Simulation summary

Calculations on La8Ni3MnO17 [C2] with PBE+U yield a unit-cell volume of 788.2 Å³ and a number of atoms in the cell of 58.

With r2SCAN, we obtain for PuThNa2F8 [I-4m2] a unit-cell volume of 356.9 Å³ and a number of formula units Z of 2.

Calculations on Ca2FeGaO6 [P21/c] with r2SCAN+rVV10 yield a unit-cell volume (20 atoms) of 207.8 Å³.

With r2SCAN, we obtain for TlAlAs2 [P4/mmm] (remark: doubtful: it relaxed to a cell whose proportions differ from the given one's by over 8%) a unit-cell volume of 90.04 Å³, a number of atoms in the cell of 4 and a volume per atom of 22.51 Å³.

With r2SCAN, we obtain for Pb2Mg3Na2 [P4_2/mcm] a unit-cell volume of 359.2 Å³ and a number of formula units Z of 2.

Calculations on ZrNaS2 [R-3m] with r2SCAN+SOC yield a unit-cell volume (hexagonal axes) of 237.7 Å³, a number of formula units Z of 3 and a volume per atom of 19.81 Å³.

With PBEsol, we obtain for MgRh4Ir4 [I4/mmm] a unit-cell volume of 251.1 Å³ and a number of formula units Z of 2.

Calculations on ZrS2 [P6_3mc] with rVV10 yield a unit-cell volume of 140.1 Å³, a number of atoms in the cell of 6 and a volume per atom of 23.36 Å³.